EuC6 (P63/mmc) by MACE-MPA-0 (machine-learned potential) -> conventional cell volume 152.2 Å³, number of formula units Z 2, volume per atom 10.87 Å³
Ca2SnN2 (C2/m) by PET-OMat-S (machine-learned potential) -> conventional cell volume 345.1 Å³, number of atoms in the cell 20
Te (tellurium) (Pm-3m) by vdW-DF3-opt2 -> conventional cell volume 32.18 Å³, number of atoms in the cell 1, volume per atom 32.18 Å³
ordered CdSe0.5S0.5 (R3m) by SevenNet-0 (machine-learned potential) -> conventional cell volume (hexagonal axes, 12 atoms) 337.1 Å³